{"compound": "Co2 Mg1 O3", "space_group": "Cmcm, orthorhombic", "method": "r2SCAN+U", "volumetric mass density [g/cm3]": 5.51, "energy relative to competing phases [meV per atom]": -1}
{"compound": "CoNi4Rh2Ir", "space_group": "P2/m", "method": "r²SCAN", "elastic constant C46 [GPa]": 35.3}
{"compound": "ordered Hf0.875Ti0.125O2", "space_group": "P1, triclinic", "system": "Ti self-interstitial (Ti_i)", "method": "r2SCAN with HSE06 band edges", "remark": "further charges may be stable", "transition level ε(4+/3+) measured from the VBM [eV]": 2.82, "transition level ε(4+/3+) measured down from the CBM [eV]": 1.93, "transition level ε(3+/2+) measured from the VBM [eV]": 3.50}
{"compound": "B2 Ga1 Ti2", "space_group": "Cmmm, orthorhombic", "method": "r²SCAN", "2p-projected electron count per B site in the occupied bands": 2.6, "boron 2p band centre (filled states only, Fermi level at zero) [eV]": -4.83}
{"compound": "Ni1 O6 Sb1 V1", "space_group": "P-31c, trigonal", "method": "HSE", "calculated smallest direct band-gap energy E_g,dir [eV]": 2.54, "calculated band gap including spin-orbit coupling [eV]": 2.54}
{"compound": "AlSbSSe3", "space_group": "P1", "method": "PBEsol+D3(BJ)", "directional harmonic mean hole mass ⟨1/m_h*⟩⁻¹ [mₑ]": 1.265}
{"compound": "Mn2 O6 Zn1", "space_group": "P-31m, trigonal", "method": "r2SCAN+U", "average phonon frequency ⟨ω⟩ [1/cm]": 365, "Debye temp. (from avg. phonon frequency) [K]": 700, "largest phonon band gap [1/cm]": 45, "ZPVE [meV per atom]": 67.9, "constant-volume specific heat capacity at 298 K [kJ/(kg K)]": 0.628}
{"compound": "F5 Sr2", "space_group": "Ibam, orthorhombic", "method": "r²SCAN", "remark": "has imaginary modes", "wavenumber of the most imaginary phonon mode [1/cm]": -24}
{"compound": "ScMnC2", "space_group": "P63/mmc", "method": "r²SCAN", "ε″ (interband, 0.5 eV)": 18, "ε″ (interband, 0.75 eV)": 19, "ε″ (interband, 1 eV)": 16, "ε″ (interband, 1.25 eV)": 14, "ε″ (interband, 1.5 eV)": 15, "ε″ (interband, 2 eV)": 11}
{"compound": "Cr2 Mg1 Se4", "space_group": "Fd-3m, cubic", "method": "r2SCAN + SOC", "Cr orbital moment for magnetization along the a axis [μB]": -0.003, "Se orbital moment for magnetization along the a axis [μB]": 0.003}
{"compound": "Ge1 Te6 Ti1", "space_group": "C2/m, monoclinic", "method": "r2SCAN+rVV10 shifted to the HSE06 gap", "long-wavelength limit of the optical refractive index n_∞": 4.78, "high-frequency dielectric constant ε_∞": 22.9, "n(589 nm)": 3.98, "birefringence Δn at long wavelengths": 2.108, "birefringence at 589 nm": 1.293, "direct absorption edge (α = 1 μm⁻¹) [eV]": 0.81}
{"compound": "RbAlS2", "space_group": "P42/m", "method": "HSE", "atomic volume [Å³/atom]": 39.2}
{"compound": "In4 La3 Si1", "space_group": "I4/mcm, tetragonal", "method": "r²SCAN", "La-5d N(E_F) per eV per La atom": 0.79, "La-4f N(E_F) per eV per La atom": 0.11, "In-5s N(E_F) per eV per In atom": 0.035, "In-5p N(E_F) per eV per In atom": 0.43, "Si-3p N(E_F) per eV per Si atom": 0.90}
{"compound": "Bi3 Gd1 O16 V4", "space_group": "C222, orthorhombic", "method": "r²SCAN", "gadolinium electric field gradient (V_zz) [×10²¹ V/m²]": 6.24, "quadrupole asymmetry parameter for gadolinium": 0.21, "magnitude of C_Q(Gd) [MHz]": 192, "highest Gd NQR frequency [MHz]": 96.6}
{"compound": "Cs2 Ho1 I6 Na1", "space_group": "I4/m, tetragonal", "method": "r2SCAN+rVV10", "atomic volume [Å³/atom]": 43.6}
{"compound": "Ce3 Np1 Rb3 S8", "space_group": "R-3m, rhombohedral", "method": "r2SCAN+rVV10", "Np–S nearest-neighbor distance [angstrom]": 2.73, "Ce–S nearest-neighbor distance [angstrom]": 2.85, "Rb–S nearest-neighbor distance [angstrom]": 3.35}
{"compound": "Mg3 Zr1", "space_group": "Pm-3m, cubic", "method": "r²SCAN", "absorption cross section per unit volume of a small sphere in water from 400 to 700 nm [μm²/μm³]": 16, "absorption cross section per unit volume of a small sphere in water from 700 to 1350 nm [μm²/μm³]": 6.8}
{"compound": "AgFeF5", "space_group": "C2/c", "method": "r2SCAN+U shifted to the HSE06 gap", "refractive index n at 22° from [100] (λ = 589 nm)": 1.64, "RI at 589 nm (32° from the c axis)": 1.88, "refractive index n along [010] at λ = 589 nm": 2.04}
{"compound": "SrPdZnGe2", "space_group": "I-4m2", "method": "r²SCAN", "worst-axis resistivity scaling figure of merit ρ_0 × λ [×10⁻¹⁶ Ω m²]": 16.6}
{"compound": "La3 Sn5", "space_group": "Cmcm, orthorhombic", "system": "neutral Sn vacancy (VSn), Wyckoff site 8f, x = 0, y = 0.18, z = 0.55, Sn-rich chemical potential", "method": "r²SCAN", "formation energy of the unrelaxed defect [eV]": 0.77}
{"compound": "Sc3Si5(11-20)/Si(001) interface with Sn substituted for Si", "system": "1.12×10¹⁴ cm⁻²", "method": "r²SCAN", "remark": "an idealized interface; this method failed its lab check", "interface segregation energy E_seg with respect to bulk Si [eV]": -0.65, "interfacial segregation energy relative to bulk Sc3Si5 [eV]": -0.45, "partition energy ΔE_part (Sc3Si5 − Si) [eV]": -0.19, "n-type SBH modulation by the interfacial dopant, relative to the undoped contact [eV]": 0.06}
{"compound": "Na2AmCl6", "space_group": "P42/mnm", "method": "r2SCAN+rVV10 shifted to the HSE06 gap", "calculated E_onset − E_g [eV]": 0.04, "direct absorption edge (α = 10 μm⁻¹) [eV]": 2.56, "direct absorption coefficient at 589 nm [per μm]": 2.4, "theoretical maximum power conversion efficiency of a 0.5 μm thick solar cell from direct absorption [%]": 21.5}
{"compound": "C13H13NOS", "space_group": "Pc", "method": "r2SCAN+rVV10", "electron mass parallel to the b-axis [mₑ]": 0.81, "electron effective mass along c [mₑ]": 2.8}
{"compound": "ZrTa2O7", "space_group": "Cm", "method": "HSEsol", "E_form [eV per atom]": -3.17}